[HSE06] Ga8As7P [F-43m], (110) surface, ending in Ga4As3P over Ga4As4, from the bulk band edges: E_vac − E_CBM = 3.83 eV
[HSE06] rhombohedral SrNiF6 [No. 166], (10-10) facet, top layer F (out of 3 F), then 2 F (out of 3 F) and SrNi, from the bulk band edges: E_vac − E_CBM = 7.17 eV
[r2SCAN] monoclinic Sr2PtHfO6 [No. 14], (001) facet, top layer 2 O, then PtHf, from the bulk band edges: E_vac − E_CBM = 3.19 eV
[HSE06] Mo3S5Te, P substituting for S (site 3 of 5) in a sheet, 1 in 15 (remark: doubtful): E_vac − E_CBM = 4.87 eV
[r2SCAN] KCdBiCl6 [P312], (11-20) surface, 3.5 Å film: E_vac − E_CBM = 4.05 eV
[HSE06] palmierite-type Ba3Nb2O8, (01-15) facet, top layer O, then 2 O, from the bulk band edges: E_vac − E_CBM = 1.06 eV
[r2SCAN] CuScOSe [P4/nmm], (101) surface, ending in Se over CuO, from the bulk band edges: E_vac − E_CBM = 4.01 eV
[r2SCAN] triclinic Pr2SiO4(CN2) [No. 2], (100) facet, top layer N, then Pr, from the bulk band edges (remark: 4f levels left out): E_vac − E_CBM = 1.03 eV